formula & symmetry & method & calculated band gap [eV] \\
\hline
Bi2SbTe2S & P-3m1 & DFT-HSE06 & 0.0 \\